First-principles data

magnesium iridium arsenide (Mg2Ir3As) (P6_3/mmc) by r²SCAN -> conventional cell volume (Z = 2) 190.7 Å³
SnMg5Se4Te2 (P3m1) by PBEsol -> volume of the conventional unit cell 360.8 Å³, number of formula units Z 1
intermetallic BaCaZn (P4/nmm) by r²SCAN -> unit cell volume 217.7 Å³, number of formula units Z 2, volume per atom 36.29 Å³
scandium aluminum nitride (Sc2Al3N5) (Imm2) by PBEsol -> volume of the conventional unit cell 236.7 Å³, number of formula units Z 2
Al5BN6 (R3) by PET-OMAD-S (machine-learned potential) -> volume of the conventional unit cell (hexagonal axes) 346.1 Å³, number of formula units Z 3, volume per atom 9.613 Å³
Mn4NiC2As (P-6m2) by r²SCAN -> unit-cell volume (Z = 1) 88.56 Å³
intermetallic ScTiCu4Ga2 (P4/mmm) by PBEsol -> unit cell volume 114.4 Å³, number of formula units Z 1
praseodymium scandium germanide (PrScGe) (I4/mmm) by r²SCAN -> volume of the conventional unit cell (12 atoms) 303.2 Å³
CaAl2S4 (calcium thioaluminate) (I422) by r²SCAN -> volume of the conventional unit cell 308.1 Å³, number of atoms in the cell 14, volume per atom 22.01 Å³
B20 RuGe (P213) by CHGNet 0.3.0 (machine-learned potential) -> cell volume 115.7 Å³, number of formula units Z 4
magnesium mercury zinc sulfide (MgHg7Zn8S16) (P1) by r2SCANh -> cell volume V 714.2 Å³, number of formula units Z 1
In2Ga2P3As (R3m) by LDA -> conventional cell volume (hexagonal axes) 555.1 Å³, number of formula units Z 3, volume per atom 23.13 Å³
ZrTeSe4 (C2/m) by r2SCAN+D3(BJ) -> conventional cell volume 321.7 Å³, number of formula units Z 2, volume per atom 26.81 Å³
HfTiAuCu (P4mm) by HSE06 -> volume of the unit cell (4 atoms) 67.39 Å³
magnesium molybdenum oxide (Mg4Mo2O9) (P-3c1) by HSE06 -> conventional cell volume 312.0 Å³, number of formula units Z 2
PmSeCl (P2_1/m) by r2SCAN+rVV10 -> volume of the unit cell (Z = 2) 167.9 Å³
Hg2SeTe (P-4m2) by PBE -> cell volume 135.4 Å³, number of formula units Z 1, volume per atom 33.84 Å³
intermetallic BaRh2Sn (P6_3/mmc) by r²SCAN -> conventional cell volume (8 atoms) 202.6 Å³
lithium cobalt iron fluoride (LiCoFeF6) (P321) by r2SCAN+U -> unit cell volume 287.8 Å³, number of atoms in the cell 27
Sb2SeTe2 (R3m) by PBE+D3(BJ) -> volume of the unit cell (hexagonal axes) 440.4 Å³, number of atoms in the cell 15
vanadium silver antimonide (VAgSb) (P4/nmm) by r²SCAN -> unit cell volume 123.4 Å³, number of formula units Z 2
intermetallic Ag7Mn (P-1) by PBEsol -> conventional cell volume 131.1 Å³, number of formula units Z 1
HfTiZnAl (P4mm) by r²SCAN -> volume of the conventional unit cell 68.04 Å³, number of atoms in the cell 4, volume per atom 17.01 Å³
intermetallic Nb3Mo13 (R-3m) by r²SCAN -> cell volume V (hexagonal axes) 768.5 Å³, number of atoms in the cell 48
intermetallic Cu2NiSn (F-43m) by PBEsol -> cell volume V 212.7 Å³, number of formula units Z 4
tetragonal barium titanate (P4mm) by HSE06 -> volume of the conventional unit cell 64.55 Å³, number of atoms in the cell 5
NaPbScO4 (Pmc21) by r²SCAN -> volume of the conventional unit cell (Z = 4) 356.7 Å³
vacancy-ordered double perovskite cesium hexachlorostannate by LDA -> conventional cell volume 1002 Å³, number of atoms in the cell 36, volume per atom 27.83 Å³
strontium tin germanide (Sr5Sn2Ge) (I4/mcm) by r²SCAN -> unit-cell volume 1168 Å³, number of formula units Z 4
MgHgIn (I4mm) by r²SCAN -> volume of the unit cell 406.6 Å³, number of formula units Z 6
hafnium molybdenum nitride (Hf2MoN3) (P-3m1) by r²SCAN -> unit cell volume 66.50 Å³, number of formula units Z 1
HPOF2 (Pbca) by r2SCAN+rVV10 -> cell volume (Z = 8) 514.0 Å³